| formula | space group | method | largest harvesting figure [GPa] |
|---|---|---|---|
| Rb₂TiSi₆O₁₅ | Cc | r²SCAN | 0.47 |